Mg3Hg2Se5 (space group I-4m2) by HSE06 with spin–orbit coupling => intrinsic electrical conductivity in the a direction divided by the relaxation time at 900 K 0.0014 ×10¹⁸ per Ω m s, intrinsic c-axis conductivity per unit relaxation time (σc/τ) at T = 900 K 0.00079 ×10¹⁸ per Ω m s
silver vanadium oxide Ag3VO4 (space group C2/c) by r2SCAN with spin–orbit coupling (remark: The undoped crystal's own electrons and holes change the coefficient by 10 μV/K or more up to 10¹⁸ per cm³ at 900 K, and the second set's often at heavier doping and lower temperature too. Those values hang on the gap, and on giving electrons and holes the same relaxation time. r2SCAN usually makes a gap too narrow. HSE06 gives these bands a gap of 2.03 eV) => ratio of electrical conductivity to relaxation time at 600 K without doping 0.00015 ×10¹⁸ per Ω m s, ratio of electrical conductivity to relaxation time at 900 K without doping 0.011 ×10¹⁸ per Ω m s
hafnium zirconium nitride Hf2ZrN4 (space group Cmcm) by r2SCAN with spin–orbit coupling (remark: The undoped crystal's own electrons and holes change the coefficient by 10 μV/K or more up to 10¹⁸ per cm³ at 300 K, up to 10¹⁹ at 600 K and up to 10²⁰ at 900 K, and the second set's often at heavier doping and lower temperature too. Those values, of which some even have their sign reversed, hang on the gap, and on giving electrons and holes the same relaxation time. r2SCAN usually makes a gap too narrow. HSE06 gives these bands a gap of 0.72 eV) => intrinsic electrical conductivity in the a direction divided by the relaxation time at 300 K 0.018 ×10¹⁸ per Ω m s, intrinsic electrical conductivity in the a direction divided by the relaxation time at 600 K 0.56 ×10¹⁸ per Ω m s, intrinsic electrical conductivity in the a direction divided by the relaxation time at 900 K 2.2 ×10¹⁸ per Ω m s, undoped electrical conductivity over relaxation time along the b axis at 300 K 0.014 ×10¹⁸ per Ω m s, undoped electrical conductivity over relaxation time along the b axis at 600 K 0.37 ×10¹⁸ per Ω m s, undoped electrical conductivity over relaxation time along the b axis at 900 K 1.4 ×10¹⁸ per Ω m s
wurtzite GaSb by HSE06 with spin–orbit coupling => ratio of electrical conductivity to relaxation time at 300 K without doping 5.2e-05 ×10¹⁸ per Ω m s, ratio of electrical conductivity to relaxation time at 600 K without doping 0.020 ×10¹⁸ per Ω m s, ratio of electrical conductivity to relaxation time at 900 K without doping 0.20 ×10¹⁸ per Ω m s